DFT results

## Sn3 Sr5 (I4/mcm, tetragonal), hole-type charge carriers
HSE06 + SOC results
peak τ-scaled power factor σS²/τ at 300 K: 4.8 ×10¹⁰ W/(m K² s)
peak τ-scaled power factor σS²/τ at 600 K: 4.9 ×10¹⁰ W/(m K² s)
peak τ-scaled power factor σS²/τ at 900 K: 2.1 ×10¹⁰ W/(m K² s)

## Ag1 Ca1 Cu1 Si2 (I-4m2, tetragonal)
DFT (r2SCAN) results
Ca 3d PDOS at E<sub>F</sub> (states/eV/Ca atom): 0.22
Cu 3d PDOS at E<sub>F</sub> (states/eV/Cu atom): 0.11
Ag 4d PDOS at E<sub>F</sub> (states/eV/Ag atom): 0.074
Si 3p PDOS at E<sub>F</sub> (states/eV/Si atom): 0.35

## Ag2 Ga1 In1 Se4 (I-4, tetragonal)
HSE06 + SOC results
intrinsic Seebeck coefficient at 600 K: -710 uV/K
intrinsic Seebeck coefficient at 900 K: -486 uV/K

## Ac1 Co1 Sn2 (Cmcm, orthorhombic)
DFT (r2SCAN) results
volume: 25.4 A^3/atom